DFT results

ZrSe (space group Cmcm, No. 63)
functional: DFT (PBEsol)
volume of the conventional unit cell (Z = 4): 153.6 Å³
volume per atom: 19.20 Å³

TaGe2 (space group I4/mmm, No. 139)
functional: DFT (PBEsol)
volume of the conventional unit cell: 95.23 Å³
number of formula units Z: 2

SnSe (space group R-3m)
functional: rev-vdW-DF2
volume of the conventional unit cell (hexagonal axes, 12 atoms): 347.6 Å³
volume per atom: 28.97 Å³

Hf2NbVO8 (space group Cmm2)
functional: MACE-MPA-0 (machine-learned potential)
volume of the conventional unit cell (24 atoms): 295.2 Å³

Nb3Cr3C (space group Fd-3m, No. 227)
functional: DFT (PBE)
volume of the conventional unit cell: 1544 Å³
number of atoms in the cell: 112

Ti3Ag4 (space group I4/mmm, No. 139)
functional: MACE-MPA-0 (machine-learned potential)
remark: doubtful: it relaxed to a cell whose proportions differ from the given one's by over 8%
volume of the conventional unit cell: 243.1 Å³
number of formula units Z: 2

RaGd2Si3O10 (space group P21/m, No. 11)
functional: r2SCAN meta-GGA
volume of the conventional unit cell: 451.2 Å³
number of formula units Z: 2
volume per atom: 14.10 Å³

LaNi3Si2 (space group P63/mmc, No. 194)
functional: SevenNet-l3i5 (machine-learned potential)
volume of the conventional unit cell: 185.1 Å³
number of formula units Z: 2
volume per atom: 15.43 Å³

PbSrSn2O6 (space group P-6m2)
functional: LAK
volume of the conventional unit cell (Z = 1): 154.6 Å³
volume per atom: 15.46 Å³

Na2Pt3Ga (space group R-3m)
functional: r2SCAN meta-GGA
volume of the conventional unit cell (hexagonal axes): 312.3 Å³
number of atoms in the cell: 18
volume per atom: 17.35 Å³

Y6In2GaP3 (space group C2/m)
functional: BLYP
volume of the conventional unit cell: 645.2 Å³
number of atoms in the cell: 24

Hg6S5Te (space group C2)
functional: Stillinger-Weber (force field)
volume of the conventional unit cell (Z = 2): 633.1 Å³